Simulation summary

K2EuBr4 in Pbam | HSE06 | computed direct gap Eg^dir: 3.23 eV
Al4Co2Mn2B in P4/mmm | r2SCAN | volumetric mass density: 5.25 g/cm³ | formation energy with respect to competing phases: 162 meV/atom | energy of cohesion: 4.33 eV/atom | DOS(EF): 0.49 per eV per atom
Ba2MnPtO6 in P-3m1 | r2SCAN+U | electron density-of-states effective mass: 3.8 m0 | Nc at room temperature: 1.8e+20 per cm³ | energy separation to the next conduction band of the same spin: 0.01 eV | hole mass: 3.2 m0 | mdh*: 7.2 m0 | effective density of states at the valence band edge at room temperature: 4.8e+20 per cm³
AgZn2I5 in P1 | r2SCAN | average high-frequency dielectric constant: 4.134 | long-wavelength index of refraction (isotropic average): 2.033
CdMgTe2 in Pmc21, missing Te atom, site 2a at 0 0.16 0.63 | r2SCAN+rVV10 with HSE06 band edges (remark: further charges may be stable) | zero-phonon line for hole capture in charge state +1: 1.40 eV | mean phonon energy ħω for hole capture at q = +1: 12 meV | classical barrier ΔEb for non-radiative hole capture in the +1 charge state: 0.03 eV
MgIn2SeS3 in P1, +3.6% uniaxial strain along [100] | r2SCAN0+SOC | computed minimum direct band gap: 3.607 eV
BiBa2I in R-3m | r2SCAN | lowest optical phonon frequency at Γ (imaginary shown as negative): 50.66 cm⁻¹ | average lattice thermal conductivity at room temperature: 1.095 W/(m·K) | κL perpendicular to c at room temperature: 1.295 W/(m·K) | lattice thermal conductivity κL along c at room temperature: 0.696 W/(m·K) | orientation-averaged phonon thermal conductivity at room temperature for isotopically pure material: 1.096 W/(m·K)
Ta3AgBa4O12 in R-3m | r2SCAN | ΔEf: -3.05 eV/atom
Pa3LiRb4S8 in R-3m | r2SCAN+rVV10 | N(EF) with SOC: 0.69 per eV per atom
Ta2AlScO8 in Cmmm | r2SCAN | hole effective mass (harmonic mean over directions): 1.949 m0
Sn3Mo4Hf4CaB12 in P-3m1 | PBEsol | shear modulus: 89 GPa | modulus of elasticity in tension: 216 GPa
Ir5RuY6 in Immm | r2SCAN | hyperbolic spectral bandwidth Δ(ħω): 0.00 eV | mean interband ε″ (800–2500 nm): 49
Ba4Mg(CN2)4F2 in P21/c | r2SCAN | elastic constant C44: 41.4 GPa | elastic constant C55: 33.1 GPa | elastic constant C66: 30.6 GPa | elastic constant C15: 4.0 GPa | elastic constant C25: -3.4 GPa | elastic constant C35: -1.5 GPa
ZrSrGe2O7 in C2 | r2SCAN | constant-volume specific heat capacity at 298 K: 0.470 kJ/(kg K)
BiAsTeSe2 in R3m, p-type carriers | HSE06+SOC | Seebeck coefficient S at T = 600 K and doping concentration 1e+18 cm⁻³: 119 μV K⁻¹ | Seebeck coefficient S at T = 600 K and doping concentration 1e+19 cm⁻³: 364 μV K⁻¹ | Seebeck coefficient S at T = 600 K and doping concentration 1e+20 cm⁻³: 220 μV K⁻¹ | Seebeck coefficient S at T = 600 K and doping concentration 1e+21 cm⁻³: 81 μV K⁻¹
Ba5B3O9Cl in C2221 | r2SCAN (remark: signs depend on the cell's orientation) | e14: -0.03 C m⁻² | e25: -0.29 C m⁻² | e36: 0.13 C m⁻²
melt-quenched amorphous Ge0.13Sb0.57Se0.3 | r2SCAN+rVV10 (remark: a learned potential made the glass) | specific mass: 5.63 g/cm³
crystalline WAlN2/a-HfO2 | r2SCAN (remark: a learned potential made the glass) | work function Φ of the detached electrode: 3.976 eV | ideal work of separation with unrelaxed surfaces: 2.963 J m⁻²
Co2Sr2O5 in C2 | r2SCAN+U shifted to the HSE06 gap | absorption threshold for vertical transitions at α = 1 μm⁻¹: 3.58 eV | computed absorption onset relative to the band gap: 0.09 eV | absorption threshold for vertical transitions at α = 10 μm⁻¹: 3.74 eV | direct contribution to the absorption coefficient at 589 nm: 0.00 per μm | photovoltaic efficiency limit of a 0.5 μm film from direct optical transitions: 0.9 %
Ti4O3N in Pm-3m | r2SCAN | CIELAB lightness L*: 93 | a*: -2 | CIE b*: 3 | C* (CIELAB color): 4
Co3Mn2Si in P63/mmc | r2SCAN | net spin moment: 2.08 μ_B/atom
K2Tl2HgBr6 in C2/m | r2SCAN+SOC | spin splitting of the valence band: 0.00 meV | spin-splitting coefficient αVB: 0.00 eV Å | conduction-band spin splitting: 0.00 meV | spin-splitting coefficient α for conduction electrons: 0.00 eV Å
HfAlC2 in P4/mmm | r2SCAN+rVV10 | computed E_gap: 0.00 eV
SrDyAuSe3 in Pnma | r2SCAN+rVV10 | volumetric mass density: 7.60 g/cm³ | formation energy with respect to competing phases: 47 meV/atom
NbPS in Immm | r2SCAN | bulk modulus: 150 GPa
spinel MgLu2S4 | r2SCAN | me*: 0.47 m0
Au3HSe2O8 in P-1 | r2SCAN | volumetric mass density: 6.70 g/cm³ | formation energy with respect to competing phases: 137 meV/atom | energy of cohesion: 3.24 eV/atom
Zn2CuPd3 in Cmmm | r2SCAN | Drude plasma energy ħΩ_p: 5.50 eV | √⟨v_F²⟩: 7.43 ×10⁵ m/s | ρ0 × λ: 13.7 ×10⁻¹⁶ Ω m² | lowest free-carrier plasma energy: 5.32 eV | maximum Drude plasma frequency: 5.60 eV | product of bulk resistivity and mean free path (ρ0λ) along the optimal axis: 12.2 ×10⁻¹⁶ Ω m²
cubic LuPd(100)/tetragonal MgSiAs2(110) | r2SCAN+rVV10 with HSE06 band edges (remark: this method failed a lab check: a barrier's change between two metals on one substrate) | Schottky barrier height for electrons: 0.64 eV | Schottky barrier height for holes: 1.11 eV
Ga2CuNaTe4 in I-42m | r2SCAN | shear modulus: 13 GPa | modulus of elasticity in tension: 36 GPa
(111)-oriented AgCu4Tb surface in F-43m, another cut | r2SCAN | specific surface energy: 1.51 J m⁻²
NiLa2 in Cmcm | r2SCAN | interband contribution to ε2 at 0.5 eV: 87 | interband contribution to ε2 at 0.75 eV: 60 | interband contribution to ε2 at 1 eV: 43 | interband contribution to ε2 at 1.25 eV: 38 | interband contribution to ε2 at 1.5 eV: 29 | interband contribution to ε2 at 2 eV: 18